Within r2SCAN meta-GGA, intermetallic La3AgIn2 in P-3m1, No. 164 is found to have a 5s orbital population per In atom (occupied states) of 1.2, a band center ε_5s − EF of occupied In states of -5.32 eV, a 5p orbital population per In atom (occupied states) of 2.1 and a band center ε_5p − EF of occupied In states of -1.34 eV.
The point defect Sn_i (q = 0) in intermetallic Au2CuSn3 in P312, No. 149 (36-atom cell) was studied in SCAN+rVV10, where its DOS within ~0.4 eV of EF equals 0.336 states/eV per atom.
HfZr3Cu2 in P4mm was studied in r2SCAN meta-GGA, where its theoretical band gap including spin-orbit coupling equals 0.00 eV.
Rb2NaNp3S8 in Pc was studied in r2SCAN+rVV10, where its conduction-band density-of-states effective mass equals 4.5 m_0, its effective density of states in the conduction band at 300 K equals 2.4e+20 cm⁻³, its energy distance to the next-lowest conduction band with the same spin orientation equals 0.00 eV, its separation between the spin-up and spin-down conduction band minima equals 1.04 eV, its hole effective mass equals 8.0 m_0 and its hole DOS mass mdh equals 4.8 m_0.
Measurements on KMgCl3 (phase not stated) find a density of 2.2 g/cm³. KMgCl3 in Pm-3m was studied in r2SCAN meta-GGA, where its shear modulus equals 21.4 GPa, its Young's modulus E equals 53.5 GPa, its Poisson's ratio (μ) equals 0.25, its D_calc equals 2.30 g/cm³, its inverse volume compressibility equals 35.9 GPa and its universal elastic anisotropy (AU) equals 0.01.
Within r2SCAN+SOC, NaLi2AsBr6 in R-3, No. 148 is found to have a cell volume per atom of 27.1 Å³/atom.
Within r2SCAN+rVV10, C19H16O in Cc, No. 9 is found to have a Vzz at the O nucleus of -16.6 ×10²¹ V/m², a ηQ(O) of 0.15, a magnitude of the O quadrupole coupling constant of 10.3 MHz and an O NQR frequency ν_NQR (highest line) of 3.07 MHz.
Within r2SCAN meta-GGA, intermetallic Zr5In4Ga in P4/mmm, No. 123 is found to have a reflectivity (450 nm) of 46 %, a reflectivity (550 nm) of 45 %, a reflectivity (633 nm) of 49 % and a reflectivity (650 nm) of 49 %.